DFT results

Task: estimate the PET-OMAD-S (machine-learned potential) result for B2 AlNi.
Answer: volume of the unit cell (2 atoms) 23.47 Å³

Task: estimate the PBE result for tetragonal NaScHf2O6 (I-42m, tetragonal).
Answer: volume of the unit cell (Z = 2) 253.4 Å³ and volume per atom 12.67 Å³

Q: What does PBEsol give for tetragonal Ta5Nb4Pd (P4/mmm, tetragonal)?
A: The volume of the unit cell (10 atoms) is 173.0 Å³ and the volume per atom is 17.30 Å³.

Task: estimate the OFR2 result for tetragonal dizirconium silicide (I4/mcm, tetragonal).
Answer: volume of the unit cell (12 atoms) 228.9 Å³ and volume per atom 19.08 Å³

Q: What does r2SCAN give for trigonal ordered Sn0.25Si0.75 (P-3m1, trigonal)?
A: The volume of the unit cell (8 atoms) is 187.7 Å³.

Task: estimate the r2SCAN+SOC result for BaCdGa (P63/mmc).
Answer: volume of the unit cell 184.1 Å³ and number of formula units Z 2

Task: estimate the PET-OMat-S (machine-learned potential) result for tetragonal MgPt5Al2 (I4/mmm, tetragonal).
Answer: volume of the unit cell 241.9 Å³ and number of atoms in the cell 16

Q: What does r2SCAN+U give for tetragonal barium molybdate(VI)?
A: The volume of the unit cell (24 atoms) is 402.5 Å³.

Q: What does PBE give for cubic cobalt metal (Fd-3m, cubic)?
A: The volume of the unit cell is 275.9 Å³ and the number of atoms in the cell is 24.

Task: estimate the r2SCAN+D3(BJ)-ATM result for rhombohedral TiNb3Cu2Al6 (R3m, rhombohedral).
Answer: volume of the unit cell (hexagonal axes, 36 atoms) 536.8 Å³

Task: estimate the r2SCAN+rVV10 result for triclinic C16H28N2NiO8 (P-1, triclinic).
Answer: volume of the unit cell (Z = 1) 420.8 Å³ and volume per atom 7.650 Å³

Q: What does PBE give for B1 lanthanum monosulphide?
A: The volume of the unit cell (Z = 4) is 203.1 Å³ and the volume per atom is 25.39 Å³.